Computed values

With HSE06 hybrid DFT, we obtain for N on O's site next to P on Si's site in HfSiO4 (I41/amd) (remark: N_O–P_Si(-4) has rearranged away from the named sites; some electrons of N_O–P_Si(-4) may be the host's own) a net spin moment (charge -4) of 0 μB.